DFT results

r2SCAN+rVV10 with independent particles and HSE06's gap, at long wavelengths gives HfMg2Se4 (Cmmm) (gap: HSE06, wavelength: 589, thickness: 500) a static refractive index in the independent-particle approximation of 2.66 and a long-wavelength birefringence in the independent-particle approximation of 0.254.
r2SCAN with independent particles and HSE06's gap, at long wavelengths predicts that NaLaSn2(P2S6)2 (P1) (gap: HSE06, wavelength: 1550, thickness: 500) has a static refractive index in the independent-particle approximation of 2.54 and a long-wavelength birefringence in the independent-particle approximation of 0.085.